At the r2SCAN level, ZnCu3Pd12 (space group P4/mmm) shows a volume of the unit cell (Z = 1) of 227.5 Å³.
At the MACE-MPA-0 (machine-learned potential) level, WNbSi4 (space group Cmmm) shows a volume of the unit cell (12 atoms) of 166.7 Å³.
At the r2SCAN level, CaCu5 (space group P6/mmm) shows a volume of the unit cell of 88.84 Å³, a number of atoms in the cell of 6 and a volume per atom of 14.81 Å³.
At the r2SCAN level, CuAg4TlSe3 (space group Aem2) shows a volume of the unit cell (Z = 4) of 770.8 Å³ and a volume per atom of 21.41 Å³.
At the PET-OMat-S (machine-learned potential) level, Ni2LaP2 (space group I4/mmm) shows a volume of the unit cell of 155.7 Å³, a number of atoms in the cell of 10 and a volume per atom of 15.57 Å³.
According to r2SCAN, PaUTiO6 (space group P-1) has a volume of the unit cell (18 atoms) of 226.1 Å³.
At the r²SCAN+rVV10 level, Se (space group Cc) shows a volume of the unit cell (20 atoms) of 693.0 Å³ and a volume per atom of 34.65 Å³.
At the PET-OMat-S (machine-learned potential) level, Ru4Mn2MoZr (space group R-3m) shows a volume of the unit cell (hexagonal axes) of 360.7 Å³ and a number of formula units Z of 3.